DFT results

compound & space group & system & functional & remark & result \\
\hline
half-Heusler DyPdBi & - & - & r2SCAN meta-GGA & 4f levels left out & energy above the convex hull 0.0 meV atom⁻¹; density 10.71 g/cm^3; heat of formation with spin-orbit effects included -1.033 eV atom⁻¹ \\
N3 P1 Zn2 (010) surface & Cmc21, #36 & N-terminated, with Zn2P beneath, from the bulk band edges & r2SCAN meta-GGA & - & surface ionisation energy 5.68 eV \\
VRh2Al4 & I4/mmm & - & r2SCAN meta-GGA & - & average volume per atom 14.0 Å³ per atom \\
Co5 La1 P3 & Cmcm, #63 & V_Co^{0}, 4a site (0, 0, 0), Co-rich conditions & r2SCAN meta-GGA & - & defect formation energy 0.69 eV \\
SnSiO4 & I-4 & at 2.5 GPa & r2SCAN meta-GGA & - & relative volume change -10.86 % \\
C6H5O4N3 & P21/c, #14 & - & r2SCAN+rVV10 & - & average volume per atom 9.6 Å³ per atom \\
Au1 Mg1 Sb1 & F-43m, #216 & - & HSEsol & - & calculated E_g 0.00 eV \\
Ag3NbSe2S2 & Cmm2 & Se vacancy, in the growth that favours it most & r2SCAN+rVV10 with HSE06 band edges & further charges may be stable & E_form (E_F at midgap) 2.39 eV \\
FeB4 & Pnnm & - & r2SCAN meta-GGA & - & principal EFG component V_zz at the Fe site -4.04 ×10²¹ V/m²; Fe-site field-gradient asymmetry parameter 0.35 \\
BaBiAs2 & C2/m & - & r2SCAN+rVV10 & - & average Bader charge of Ba 1.32 e; average Bader charge of Bi 0.13 e; average Bader charge of As -0.73 e \\
Ag7 Ni1 & Fm-3m, #225 & - & PBEsol+DMFT & - & max. long-lived d moment (PM state) 0.451 μ_B; largest instantaneous d-electron local moment 0.986 μ_B; quasiparticle mass renormalization 1.776 \\
W3MoTe2Se2S4 & P3m1 & - & r2SCAN+rVV10 & metallic, and in good metals electrons carry most of the heat & B/G 1.44; longitudinal sound velocity 3.60 km s⁻¹; v_t 2.16 km s⁻¹; mean sound speed 2.39 km s⁻¹; Debye temp. 260 K; amorphous limit of the lattice thermal conductivity 0.59 W m-1 K-1 \\
ordered Sr3In0.5Ga0.5 & I4/mmm, #139 & - & r2SCAN meta-GGA & - & plasma energy 3.18 eV; v_F,rms 4.93 ×10⁵ m/s; product of resistivity and mean free path 25.6 ×10⁻¹⁶ Ω m²; smallest intraband plasma frequency 3.17 eV; maximum plasma frequency 3.21 eV; electrical resistivity times electron mean free path (ρ·λ) for transport along the best axis 24.1 ×10⁻¹⁶ Ω m² \\
Ga1 In1 N1 Ni6 & F-43m, #216 & - & r2SCAN meta-GGA & - & average volume per atom 11.3 Å³ per atom \\
Ru1 Tm3 & Pnma, #62 & - & r2SCAN meta-GGA & - & shear modulus 32.8 GPa; elastic modulus 85.2 GPa; Poisson's ratio 0.30; density 10.1 g/cm^3; B 69.6 GPa; universal anisotropic index 0.21 \\
ZrPt8 & I4/mmm & - & HISS & - & calculated E_g 0.00 eV \\
monoclinic ZrO2 & - & H_O, 4e (0.43, 0.17, 0.66) & HSE06 hybrid DFT & - & E(+/0) - E_VBM 4.89 eV; E_CBM - E(+/0) 0.37 eV; E(0/−) - E_VBM 5.12 eV; E_CBM - E(0/−) 0.14 eV \\
ordered Cd0.25Zn0.75Se & P-43m, #215 & V_Zn, defect formation energy minimized over growth conditions & r2SCAN with HSE06 band edges & - & E_form (E_F at midgap) 1.30 eV \\
Ag4 Mn1 Se4 & I-42m, #121 & - & r2SCAN meta-GGA & - & N_4d(E_F) of Ag in states/(eV·Ag atom) 0.076; N_3d(E_F) of Mn in states/(eV·Mn atom) 0.22; N_4p(E_F) of Se in states/(eV·Se atom) 0.31 \\
Al3 Pt2 Y1 & P6/mmm, #191 & - & r2SCAN meta-GGA & - & N(E_F) 0.33 per eV per atom \\
Ca1 Ge1 Pt1 Si2 & I4mm, #107 & - & r2SCAN meta-GGA & - & 400–700 nm absorption cross section per volume of a sphere in water in the small-particle limit 14 μm²/μm³; 700–1350 nm absorption cross section per volume of a sphere in water in the small-particle limit 5.1 μm²/μm³ \\
Al2 Au1 Fe1 & P4/mmm, #123 & - & r2SCAN meta-GGA & - & N_3d(E_F) of Fe in states/(eV·Fe atom) 0.38; N_5d(E_F) of Au in states/(eV·Au atom) 0.067; N_3p(E_F) of Al in states/(eV·Al atom) 0.14 \\
Ca1 Ni2 O5 & Pmmn, #59 & - & r2SCAN meta-GGA & - & energy above the convex hull 161 meV atom⁻¹; crystal binding energy relative to isolated atoms 4.59 eV atom⁻¹; density 3.86 g/cm^3 \\
ordered MgTe0.2Se0.8 & Immm, #71 & - & HSE06 hybrid DFT & - & calculated lowest direct bandgap 1.645 eV; harmonic mean of the directional hole effective masses 0.429 m0 \\
HfCuZn2 & F-43m & - & r2SCAN meta-GGA & - & average Bader volume of Hf 14.2 Å3; average Bader volume of Cu 15.6 Å3; average Bader volume of Zn 14.9 Å3 \\
Ag2 Ge1 Mg1 Se4 & I-4, #82 & holes & HSE06 + spin-orbit coupling & - & Seebeck coefficient (1e+18 cm⁻³ doping, 300 K) 491 μV K⁻¹; Seebeck coefficient (1e+19 cm⁻³ doping, 300 K) 301 μV K⁻¹; Seebeck coefficient (1e+20 cm⁻³ doping, 300 K) 154 μV K⁻¹; Seebeck coefficient (1e+21 cm⁻³ doping, 300 K) 74 μV K⁻¹ \\
Pd1 Sc1 & Pm-3m, #221 & - & r2SCAN meta-GGA & - & shear modulus 39.6 GPa; elastic modulus 107 GPa; Poisson's ratio 0.35; density 7.03 g/cm^3; B 122 GPa; universal anisotropic index 0.07 \\
non-crystalline Fe64B26Ta10 & - & - & r2SCAN meta-GGA & a learned potential made the glass & specific heat capacity in the harmonic approximation at 500 K 0.412 J/g·K; specific heat capacity in the harmonic approximation at 600 K 0.420 J/g·K \\
Ba1 K2 O2 & P-3m1, #164 & - & HSE06 hybrid DFT & - & calculated minimum direct energy gap 4.16 eV; calculated fundamental gap including spin–orbit effects 3.73 eV \\
Fe1 Li2 O6 W1 & P1, #1 & - & r2SCAN+U & - & energy above the convex hull 110 meV atom⁻¹; density 5.94 g/cm^3 \\
amorphous Si81Al19 oxynitride with 48% N & - & - & r2SCAN+rVV10 & a learned potential made the glass & density 2.87 g/cm^3 \\
N3 Ru1 Sr3 & Cmcm, #63 & - & r2SCAN meta-GGA & - & energy above the convex hull 0.0 meV atom⁻¹; crystal binding energy relative to isolated atoms 4.44 eV atom⁻¹; density 5.25 g/cm^3 \\